Calculated properties

At the r2SCAN+rVV10 level, MgCa3Si2 in Pmn21, #31 shows an electron effective mass m* of 0.37 m_0.
According to rev-vdW-DF2, Sr2Bi2IBr in P4/nmm has a net spin moment of 0.00 μ_B/atom.
According to r²SCAN, the neutral Al vacancy in AlZn2LiSe4 in I-4, #82 has a change in total supercell magnetisation on introducing a vacancy of 1 μ_B.
According to r2SCAN, from the optical spectrum, Li5Pt3Sb4 in P-43m has a Drude plasma energy ħω_p of 3.99 eV.
According to GGA-PBEsol, B2 AlIr (-1.5% biaxial strain in the (001) plane) has a lowest zone-center optical phonon frequency (negative if imaginary) of 295.1 1/cm.
According to r2SCAN, for one domain at 0 K, potassium iodate in Pna21, #33 has a magnitude of d33 along [001] of 22.4 pC/N.
At the EAM (force field) level, hcp rhenium in P63/mmc, #194 (at 8 GPa) (remark: without LO-TO splitting) shows a maximum zone-center phonon frequency (no LO-TO splitting) of 255 1/cm.
At the r²SCAN level, WHo6O12 in R-3, #148 shows a density of 9.03 g/cm^3 and a formation energy ΔEcp relative to the most competing phases of -15 meV per atom.